At the DFT (r2SCAN) level, La2CuZn4Si3 (P-4m2) shows a reflectivity (450 nm) of 53 %, a reflectivity (550 nm) of 53 %, a reflectivity (633 nm) of 54 % and a reflectivity (650 nm) of 54 %.

At the DFT (r2SCAN) level, TaNb2In (P4/mmm, tetragonal) shows a reflectivity (450 nm) of 50 %, a reflectivity (550 nm) of 61 %, a reflectivity (633 nm) of 62 % and a reflectivity (650 nm) of 62 %.

At the DFT (r2SCAN) level, TaVWMo3 (P2_1/m, monoclinic) shows a reflectivity (450 nm) of 58 %, a reflectivity (550 nm) of 58 %, a reflectivity (633 nm) of 59 % and a reflectivity (650 nm) of 60 %.

At the DFT (r2SCAN) level, Y2Sc2Ge2C (I4/mmm) shows a reflectivity (450 nm) of 44 %, a reflectivity (550 nm) of 49 %, a reflectivity (633 nm) of 48 % and a reflectivity (650 nm) of 48 %.

At the DFT (r2SCAN) level, Ti4Ga2CO (P-3m1, trigonal) shows a reflectivity (450 nm) of 46 %, a reflectivity (550 nm) of 53 %, a reflectivity (633 nm) of 57 % and a reflectivity (650 nm) of 57 %.

According to DFT (r2SCAN), Ba3Rh7Si2 (R-3m) has a reflectivity (450 nm) of 48 %, a reflectivity (550 nm) of 51 %, a reflectivity (633 nm) of 56 % and a reflectivity (650 nm) of 56 %.

At the r2SCAN+rVV10 level, ordered CsCd0.5Zn0.5Sb (Ibam, orthorhombic) shows a reflectivity (450 nm) of 46 %, a reflectivity (550 nm) of 40 %, a reflectivity (633 nm) of 34 % and a reflectivity (650 nm) of 34 %.

At the DFT (r2SCAN) level, TaRhCu (Imm2, orthorhombic) shows a reflectivity (450 nm) of 52 %, a reflectivity (550 nm) of 50 %, a reflectivity (633 nm) of 51 % and a reflectivity (650 nm) of 51 %.

According to r2SCAN+rVV10, Ba2BiSb2 (Immm, orthorhombic) has a reflectivity (450 nm) of 48 %, a reflectivity (550 nm) of 46 %, a reflectivity (633 nm) of 47 % and a reflectivity (650 nm) of 48 %.

At the DFT (r2SCAN) level, Y3RuZn2 (P4/mmm, tetragonal) shows a reflectivity (450 nm) of 45 %, a reflectivity (550 nm) of 52 %, a reflectivity (633 nm) of 51 % and a reflectivity (650 nm) of 50 %.

At the DFT (r2SCAN) level, Ca2IrZn3 (P6_3/mmc, hexagonal) shows a reflectivity (450 nm) of 52 %, a reflectivity (550 nm) of 51 %, a reflectivity (633 nm) of 63 % and a reflectivity (650 nm) of 64 %.

According to DFT (r2SCAN), Y2AuSn3 (Fmmm, orthorhombic) has a reflectivity (450 nm) of 52 %, a reflectivity (550 nm) of 57 %, a reflectivity (633 nm) of 62 % and a reflectivity (650 nm) of 61 %.